{"compound": "tetragonal La5Pd2Sb", "space_group": "I4/mcm, No. 140", "system": "(001) surface plane", "method": "r2SCAN", "remark": "on the Sb side of (001), S next to La, H to La and Sb", "kinetic barrier to dissociation of surface-bound H2S with the r2SCAN meta-GGA [eV]": 0.07, "r2SCAN TS energy for H2S dissociation relative to the gas-phase molecule and clean surface [eV]": -0.629}